Calculated properties

[r²SCAN+rVV10] RaEuAgS3 in No. 12: Ag 4d contribution to N(E_F) in states per eV per Ag atom = 0.29, Ra 6d contribution to N(E_F) in states per eV per Ra atom = 0.051, Eu 5d contribution to N(E_F) in states per eV per Eu atom = 0.044, Eu 4f contribution to N(E_F) in states per eV per Eu atom = 2.42, S 3p contribution to N(E_F) in states per eV per S atom = 0.41